Calculated properties

The Lu 4d core level of fergusonite LuTaO4 in C2/c, monoclinic (reference: lutetium, in space group 194) was studied in r2SCAN, where its core-level shift equals -1.48 eV, its initial-state term of the binding energy shift ΔEB equals -3.56 eV and its BE shift due to core-hole screening equals 2.08 eV.